First-principles data

formula  space group  method  maximum altermagnetic spin splitting [eV]  average altermagnetic (AM) splitting of opposite-spin bands [eV]  energy gain of the most stable altermagnetic configuration over the lowest non-altermagnetic one [meV per magnetic atom]
GeTcO4  I41md  r2SCAN  0.80  0.162  20.4
LuSc3Mo2N6  C222  r2SCAN  0.30  0.038  28.2
molybdenum pentoxide  Cccm  r²SCAN+U  0.96  0.277  0.5